Computed values

Crystal  Space group  Functional  Result
MnPd14Sn  P4/mmm  r2SCAN  d(log moment)/d(log volume) 0.97; bulk modulus of elasticity 174 GPa
FeNi3  C2/m  r2SCAN  d(log moment)/d(log volume) 0.57; bulk modulus of elasticity 204 GPa
NbMn2Ni9  P4/mmm  r2SCAN  d(log moment)/d(log volume) 0.63; bulk modulus of elasticity 198 GPa
Fe2NbIn  P4/mmm  r2SCAN  d(log moment)/d(log volume) 1.03; bulk modulus of elasticity 133 GPa
Zr3Co2Cu3  P-62m  r2SCAN  d(log moment)/d(log volume) 4.67; bulk modulus of elasticity 130 GPa
Hf2VPd  P4/mmm  r2SCAN  d(log moment)/d(log volume) 1.68; bulk modulus of elasticity 137 GPa
V6Mn5Fe  Immm  r2SCAN  d(log moment)/d(log volume) 1.74; bulk modulus of elasticity 92.3 GPa
NiPt  R-3m  r2SCAN  d(log moment)/d(log volume) 0.85; bulk modulus of elasticity 220 GPa
Cr2IrB2  Cmcm  r2SCAN  d(log moment)/d(log volume) 2.71; bulk modulus of elasticity 227 GPa
Y6AuBi2  P-62m  r2SCAN+rVV10  d(log moment)/d(log volume) 0.52
V4GePN2  P-6m2  r2SCAN  d(log moment)/d(log volume) 6.16; bulk modulus of elasticity 161 GPa
Ba2MnPd3As4  P-4m2  r2SCAN  d(log moment)/d(log volume) 0.42; bulk modulus of elasticity 77.3 GPa